Calculated properties

r2SCAN predicts that Pd₂SrSb₂ (space group P4/nmm, no. 129) has an interband ε2 at 3 eV of 6.9 and an interband ε2 at 5 eV of 7.2.

r2SCAN predicts that Ta3W4Mo2 (space group P-3m1) has an interband ε2 at 0.5 eV of 60, an interband ε2 at 0.75 eV of 40, an interband ε2 at 1 eV of 33, an interband ε2 at 1.25 eV of 32, an interband ε2 at 1.5 eV of 31 and an interband ε2 at 2 eV of 24.

r2SCAN gives Zn₇Pd₂Sc₃ (space group R3̄m, no. 166) an interband ε2 at 0.5 eV of 117, an interband ε2 at 0.75 eV of 60, an interband ε2 at 1 eV of 34, an interband ε2 at 1.25 eV of 18, an interband ε2 at 1.5 eV of 12 and an interband ε2 at 2 eV of 7.6.

r2SCAN gives Ga₆MgLa (space group Pmm2, no. 25) an interband ε2 at 0.5 eV of 166, an interband ε2 at 0.75 eV of 108, an interband ε2 at 1 eV of 77, an interband ε2 at 1.25 eV of 53, an interband ε2 at 1.5 eV of 41 and an interband ε2 at 2 eV of 29.

r2SCAN gives YCa₅S₆ (space group C2/m, no. 12) an interband ε2 at 3 eV of 0.09 and an interband ε2 at 5 eV of 3.9.

r2SCAN predicts that Zn₂Pt₂LaCa (space group P3̄m1, no. 164) has an interband ε2 at 3 eV of 10 and an interband ε2 at 5 eV of 5.1.

r2SCAN predicts that Ga (elemental gallium) (space group P1̄, no. 2) has an interband ε2 at 3 eV of 9.7 and an interband ε2 at 5 eV of 1.8.

r2SCAN predicts that Ag3SiS4 (space group I-42m) has an interband ε2 at 3 eV of 0.80 and an interband ε2 at 5 eV of 6.0.

r2SCAN predicts that Bi₂Pd₈As (space group C2/m, no. 12) has an interband ε2 at 3 eV of 12 and an interband ε2 at 5 eV of 6.8.

r2SCAN predicts that Sc6SiAs2S3 (space group C2/m) has an interband ε2 at 3 eV of 8.8 and an interband ε2 at 5 eV of 7.1.

r2SCAN gives Mo₆Ta₅Zr (space group Immm, no. 71) an interband ε2 at 0.5 eV of 62, an interband ε2 at 0.75 eV of 37, an interband ε2 at 1 eV of 31, an interband ε2 at 1.25 eV of 30, an interband ε2 at 1.5 eV of 14 and an interband ε2 at 2 eV of 15.

r2SCAN gives Rh2HfGe (space group I4/mmm) an interband ε2 at 0.5 eV of 41, an interband ε2 at 0.75 eV of 26, an interband ε2 at 1 eV of 17, an interband ε2 at 1.25 eV of 18, an interband ε2 at 1.5 eV of 20 and an interband ε2 at 2 eV of 25.

r2SCAN predicts that ZnCoGe (space group P4₂/mmc, no. 131) has an interband ε2 at 3 eV of 12 and an interband ε2 at 5 eV of 11.

r2SCAN gives PtAuSb (space group C2/m) an interband ε2 at 3 eV of 12 and an interband ε2 at 5 eV of 7.8.

r2SCAN predicts that Sr2AgAu3Ga4 (space group P-4m2) has an interband ε2 at 0.5 eV of 112, an interband ε2 at 0.75 eV of 44, an interband ε2 at 1 eV of 29, an interband ε2 at 1.25 eV of 25, an interband ε2 at 1.5 eV of 22 and an interband ε2 at 2 eV of 17.

r2SCAN gives Sn₆V₆Y (space group P6/mmm, no. 191) an interband ε2 at 3 eV of 13 and an interband ε2 at 5 eV of 15.

r2SCAN gives Ag₂Mg₃Ca (space group P6₃/mmc, no. 194) an interband ε2 at 0.5 eV of 71, an interband ε2 at 0.75 eV of 30, an interband ε2 at 1 eV of 18, an interband ε2 at 1.25 eV of 25, an interband ε2 at 1.5 eV of 26 and an interband ε2 at 2 eV of 12.

r2SCAN+rVV10 predicts that PdBa₄ (space group I4/mmm, no. 139) has an interband ε2 at 0.5 eV of 39, an interband ε2 at 0.75 eV of 32, an interband ε2 at 1 eV of 25, an interband ε2 at 1.25 eV of 18, an interband ε2 at 1.5 eV of 14 and an interband ε2 at 2 eV of 8.8.

r2SCAN predicts that MgAu2Zn (space group P4/mmm) has an interband ε2 at 0.5 eV of 26, an interband ε2 at 0.75 eV of 20, an interband ε2 at 1 eV of 20, an interband ε2 at 1.25 eV of 23, an interband ε2 at 1.5 eV of 23 and an interband ε2 at 2 eV of 18.

r2SCAN predicts that Mo₅NbTa₂ (space group I4/mmm, no. 139) has an interband ε2 at 3 eV of 21 and an interband ε2 at 5 eV of 19.

r2SCAN gives Ru₂MgSb₂ (space group I4/mmm, no. 139) an interband ε2 at 3 eV of 9.7 and an interband ε2 at 5 eV of 9.7.

r2SCAN+rVV10 gives Ba7Bi3O2 (space group I4/mmm) an interband ε2 at 3 eV of 9.4 and an interband ε2 at 5 eV of 6.7.

r2SCAN predicts that SnTlPt₂ (space group Pmmn, no. 59) has an interband ε2 at 3 eV of 10 and an interband ε2 at 5 eV of 7.9.

r2SCAN+rVV10 gives BiLaCaO (space group P4/nmm, no. 129) an interband ε2 at 0.5 eV of 6.2, an interband ε2 at 0.75 eV of 3.9, an interband ε2 at 1 eV of 2.5, an interband ε2 at 1.25 eV of 1.5, an interband ε2 at 1.5 eV of 1.5 and an interband ε2 at 2 eV of 2.5.